DFT results

According to r²SCAN, La$_2$ZnPtO$_6$ in P2$_1$/c, no. 14 (T/K = 600) has a lattice thermal conductivity κ$_L$ of an individual 100 nm crystallite along the a axis of 2.0 W m⁻¹ K⁻¹, an intragranular κ$_{lat}$ along the b axis (grain size 100 nm) of 1.8 W m⁻¹ K⁻¹ and a lattice contribution to the thermal conductivity along c within one grain of size 100 nm of 2.1 W m⁻¹ K⁻¹.

At the r2SCAN+U level, V$_2$Si$_4$O$_{11}$ in P$\bar{1}$, no. 2 (T/K = 300) shows a lattice thermal conductivity κ$_L$ of an individual 100 nm crystallite along the a axis of 3.0 W m⁻¹ K⁻¹, an intragranular κ$_{lat}$ along the b axis (grain size 100 nm) of 2.0 W m⁻¹ K⁻¹ and a lattice contribution to the thermal conductivity along c within one grain of size 100 nm of 2.4 W m⁻¹ K⁻¹.

At the r²SCAN level, potassium strontium vanadate (KSrVO$_4$) in P2$_1$2$_1$2$_1$, no. 19 (T/K = 300) shows a lattice thermal conductivity κ$_L$ of an individual 100 nm crystallite along the a axis of 1.4 W m⁻¹ K⁻¹, an intragranular κ$_{lat}$ along the b axis (grain size 100 nm) of 1.5 W m⁻¹ K⁻¹ and a lattice contribution to the thermal conductivity along c within one grain of size 100 nm of 1.3 W m⁻¹ K⁻¹.

According to r2SCAN+rVV10, Cu2CdGeTe2Se2 in C2 (at 300 K) has a lattice thermal conductivity κ$_L$ of an individual 100 nm crystallite along the a axis of 1.7 W m⁻¹ K⁻¹, an intragranular κ$_{lat}$ along the b axis (grain size 100 nm) of 2.0 W m⁻¹ K⁻¹ and a lattice contribution to the thermal conductivity along c within one grain of size 100 nm of 2.1 W m⁻¹ K⁻¹.

According to r²SCAN, Sr2InAlO5 in Cmc21 (at 300 K) has a lattice thermal conductivity κ$_L$ of an individual 100 nm crystallite along the a axis of 6.4 W m⁻¹ K⁻¹, an intragranular κ$_{lat}$ along the b axis (grain size 100 nm) of 1.7 W m⁻¹ K⁻¹ and a lattice contribution to the thermal conductivity along c within one grain of size 100 nm of 2.3 W m⁻¹ K⁻¹.

According to r²SCAN, Sr$_3$Al$_2$N$_4$ in Pnna, no. 52 (T/K = 300) has a lattice thermal conductivity κ$_L$ of an individual 100 nm crystallite along the a axis of 2.0 W m⁻¹ K⁻¹, an intragranular κ$_{lat}$ along the b axis (grain size 100 nm) of 5.1 W m⁻¹ K⁻¹ and a lattice contribution to the thermal conductivity along c within one grain of size 100 nm of 1.9 W m⁻¹ K⁻¹.

According to r2SCAN+U, Rb$_2$Nb$_6$VCl$_{18}$ in R$\bar{3}$, no. 148 (T/K = 300) has a lattice thermal conductivity κ$_L$ of an individual 100 nm crystallite along the a axis of 0.86 W m⁻¹ K⁻¹, an intragranular κ$_{lat}$ along the b axis (grain size 100 nm) of 0.86 W m⁻¹ K⁻¹ and a lattice contribution to the thermal conductivity along c within one grain of size 100 nm of 0.95 W m⁻¹ K⁻¹.

At the r2SCAN+rVV10 level, Cu$_2$SiTe$_3$ in Cc, no. 9 (T/K = 300) shows a lattice thermal conductivity κ$_L$ of an individual 100 nm crystallite along the a axis of 3.3 W m⁻¹ K⁻¹, an intragranular κ$_{lat}$ along the b axis (grain size 100 nm) of 3.0 W m⁻¹ K⁻¹ and a lattice contribution to the thermal conductivity along c within one grain of size 100 nm of 3.0 W m⁻¹ K⁻¹.

At the r2SCAN+U level, MgFeSiO$_4$ in Pnma, no. 62 (T/K = 600) shows a lattice thermal conductivity κ$_L$ of an individual 100 nm crystallite along the a axis of 1.9 W m⁻¹ K⁻¹, an intragranular κ$_{lat}$ along the b axis (grain size 100 nm) of 4.0 W m⁻¹ K⁻¹ and a lattice contribution to the thermal conductivity along c within one grain of size 100 nm of 3.8 W m⁻¹ K⁻¹.

According to r2SCAN+U, ZnCoGeO4 in P4122 (at 600 K) has a lattice thermal conductivity κ$_L$ of an individual 100 nm crystallite along the a axis of 4.6 W m⁻¹ K⁻¹, an intragranular κ$_{lat}$ along the b axis (grain size 100 nm) of 4.6 W m⁻¹ K⁻¹ and a lattice contribution to the thermal conductivity along c within one grain of size 100 nm of 4.7 W m⁻¹ K⁻¹.

At the r2SCAN+rVV10 level, Sr5P4 in Cmce (at 600 K) shows a lattice thermal conductivity κ$_L$ of an individual 100 nm crystallite along the a axis of 0.92 W m⁻¹ K⁻¹, an intragranular κ$_{lat}$ along the b axis (grain size 100 nm) of 0.90 W m⁻¹ K⁻¹ and a lattice contribution to the thermal conductivity along c within one grain of size 100 nm of 1.0 W m⁻¹ K⁻¹.

According to r²SCAN, Pt5Se4 in P21/c (at 600 K) (remark: metallic, and in good metals electrons carry most of the heat; by PBEsol, their part is 33 W/(m K) at 300 K; the lattice part leaves out scattering by electrons, so may be too high) has a lattice thermal conductivity κ$_L$ of an individual 100 nm crystallite along the a axis of 3.6 W m⁻¹ K⁻¹, an intragranular κ$_{lat}$ along the b axis (grain size 100 nm) of 4.2 W m⁻¹ K⁻¹ and a lattice contribution to the thermal conductivity along c within one grain of size 100 nm of 1.4 W m⁻¹ K⁻¹.

According to r2SCAN+rVV10, LaAlTe$_2$ in Pm, no. 6 (T/K = 300) has a lattice thermal conductivity κ$_L$ of an individual 100 nm crystallite along the a axis of 3.7 W m⁻¹ K⁻¹, an intragranular κ$_{lat}$ along the b axis (grain size 100 nm) of 3.9 W m⁻¹ K⁻¹ and a lattice contribution to the thermal conductivity along c within one grain of size 100 nm of 3.1 W m⁻¹ K⁻¹.

According to r²SCAN, Ba$_7$Ge(BO$_3$)$_6$ in R$\bar{3}$, no. 148 (T/K = 300) has a lattice thermal conductivity κ$_L$ of an individual 100 nm crystallite along the a axis of 1.0 W m⁻¹ K⁻¹, an intragranular κ$_{lat}$ along the b axis (grain size 100 nm) of 1.0 W m⁻¹ K⁻¹ and a lattice contribution to the thermal conductivity along c within one grain of size 100 nm of 1.1 W m⁻¹ K⁻¹.

According to r2SCAN+rVV10, ZnIn$_2$SnSb$_4$ in I$\bar{4}$2m, no. 121 (T/K = 300) has a lattice thermal conductivity κ$_L$ of an individual 100 nm crystallite along the a axis of 4.5 W m⁻¹ K⁻¹, an intragranular κ$_{lat}$ along the b axis (grain size 100 nm) of 4.5 W m⁻¹ K⁻¹ and a lattice contribution to the thermal conductivity along c within one grain of size 100 nm of 4.1 W m⁻¹ K⁻¹.

According to r²SCAN, uranium nitride chloride (UNCl) in P4/nmm, no. 129 (T/K = 300) has a lattice thermal conductivity κ$_L$ of an individual 100 nm crystallite along the a axis of 6.7 W m⁻¹ K⁻¹, an intragranular κ$_{lat}$ along the b axis (grain size 100 nm) of 6.7 W m⁻¹ K⁻¹ and a lattice contribution to the thermal conductivity along c within one grain of size 100 nm of 0.60 W m⁻¹ K⁻¹.